Computed values

compound & symmetry & theory & ħω_max [meV] \\
\hline
Zr6Pt7Al16 & Fm-3m & r2SCAN & 51 \\
DyMgSn & I4/mmm & r2SCAN & 36 \\